formula	symmetry	functional	result
Sc2MgO4	R3m	MACE-MPA-0 (machine-learned potential)	volume of the unit cell (hexagonal axes) 261.5 Å³; number of formula units Z 3; volume per atom 12.45 Å³
TaMo	Cmmm	GGA-PBEsol	volume of the unit cell 65.39 Å³; number of formula units Z 2
CuTlSe2	I-42d	r²SCAN	volume of the unit cell 411.3 Å³; number of atoms in the cell 16
LaLu3S4	I4/mmm	r²SCAN	volume of the unit cell 335.2 Å³; number of atoms in the cell 16; volume per atom 20.95 Å³
Sc6Ir3Ni2Pd	Cmmm	PET-OMat-S (machine-learned potential)	volume of the unit cell (Z = 2) 403.0 Å³; volume per atom 16.79 Å³
TaNb5N6	P-62m	r²SCAN	volume of the unit cell (Z = 1) 127.9 Å³
PtMoSe3Te	P3m1	PBE+D3(BJ)	volume of the unit cell 126.9 Å³; number of formula units Z 1; volume per atom 21.15 Å³
BaTa3Zn5	P-3m1	r²SCAN	volume of the unit cell (72 atoms) 1495 Å³
zinc-blende CuO	-	SevenNet-0 (machine-learned potential)	volume of the unit cell 93.01 Å³; number of formula units Z 4; volume per atom 11.63 Å³
Hf6CoTe2	P-62m	r²SCAN	volume of the unit cell 182.8 Å³; number of atoms in the cell 9
MoAl5	P6322	r²SCAN	volume of the unit cell (Z = 2) 181.6 Å³
cubic ZrO2	Fm-3m	rSCAN	volume of the unit cell (12 atoms) 130.5 Å³